Calculated properties

According to learned potential, on a structure that it relaxed and DFT didn't, the (100) surface of MgPtSi (Pnma) has a ΔE_H* (MLFF energy and relaxation, not DFT-relaxed) of 0.06 eV, a ML-potential ΔE_ads(CH₃) on the ML-relaxed, not DFT-relaxed, structure of 0.36 eV and a machine-learning force field (MLFF) ΔE_ads(H) − ΔE_ads(CH₃) after MLFF relaxation with no DFT refinement of -0.30 eV.